First-principles data

| Compound | Symmetry | Theory | Result |
|---|---|---|---|
| cubic LaAlO<sub>3</sub> | - | DFT (LDA) | unit cell volume 52.50 Å³; number of formula units Z 1 |
| LaRh<sub>2</sub>B<sub>2</sub>C | I4/mmm | DFT-HSE06 | volume of the conventional unit cell (12 atoms) 153.4 Å³ |
| CaYNi8C2 | P6/mmm | DFT-r2SCAN | cell volume 143.0 Å³; number of formula units Z 1 |
| TaNiSi<sub>4</sub> | R-3m | r2SCAN+rVV10 | volume of the unit cell (hexagonal axes) 263.6 Å³; number of formula units Z 3 |
| MgCdCu<sub>4</sub>O<sub>6</sub> | Pmm2 | DFT-HSE06 | unit cell volume 131.0 Å³; number of atoms in the cell 12 |
| Ta<sub>5</sub>Rh | P4/mmm | WC | cell volume (6 atoms) 102.2 Å³ |
| Mn<sub>4</sub>GaAlC<sub>2</sub> | P-6m2 | DFT-r2SCAN | volume of the unit cell 90.32 Å³; number of formula units Z 1 |
| TiGe<sub>2</sub> | I4/mmm | MS2 | unit cell volume 94.77 Å³; number of formula units Z 2 |
| CoAl<sub>3</sub> | P4/mmm | EAM (force field) | unit cell volume 60.79 Å³; number of atoms in the cell 4 |
| PbTiN<sub>2</sub> | P4/nmm | DFT-PBEsol | conventional cell volume (Z = 2) 112.8 Å³ |
| B<sub>4</sub>AsP<sub>3</sub> | Cm | HISS | unit cell volume (16 atoms) 190.8 Å³; volume per atom 11.93 Å³ |
| Sr<sub>3</sub>Hg<sub>2</sub>P<sub>4</sub> | C2/m | PET-OMat-S (machine-learned potential) | cell volume V 453.4 Å³; number of atoms in the cell 18; volume per atom 25.19 Å³ |
| Cu | Fm-3m | SevenNet-0 (machine-learned potential) | unit cell volume 47.15 Å³; number of atoms in the cell 4 |
| ZrWSi<sub>2</sub> | Pmmm | DFT-PBEsol | unit-cell volume 63.02 Å³; number of formula units Z 1 |
| Ti<sub>2</sub>InC | P6<sub>3</sub>/mmc | revTPSS | cell volume (Z = 2) 118.0 Å³; volume per atom 14.75 Å³ |
| CuBS<sub>2</sub> | Pna2<sub>1</sub> | DFT-PBE | unit cell volume 229.4 Å³; number of formula units Z 4; volume per atom 14.34 Å³ |
| Cs2CeV3F12 | R-3m | r2SCAN+U | unit cell volume (hexagonal axes) 919.6 Å³; number of atoms in the cell 54 |
| FePd<sub>7</sub> | Fm-3m | MACE-MPA-0 (machine-learned potential) | conventional cell volume (32 atoms) 485.5 Å³ |
| SrCd<sub>2</sub>I<sub>6</sub> | P-31m | r2SCAN+rVV10 | conventional cell volume (9 atoms) 353.7 Å³ |
| Ca<sub>3</sub>S<sub>2</sub>Se | P-3m1 | MS-B86bl | conventional cell volume (Z = 1) 150.4 Å³; volume per atom 25.07 Å³ |
| Al<sub>7</sub>As<sub>3</sub>Bi<sub>4</sub> | R3m | PET-OMAD-S (machine-learned potential) | volume of the conventional unit cell (hexagonal axes) 1167 Å³; number of atoms in the cell 42 |
| InGa3Sb3As | Amm2 | DFT-r2SCAN | conventional cell volume 462.9 Å³; number of atoms in the cell 16 |
| Si2ON2 | Cmc21 | MS2 | cell volume V 236.8 Å³; number of formula units Z 4 |
| Sc<sub>5</sub>Ru<sub>4</sub>In | P4/mmm | DFT-r2SCAN | conventional cell volume 175.4 Å³; number of formula units Z 1; volume per atom 17.54 Å³ |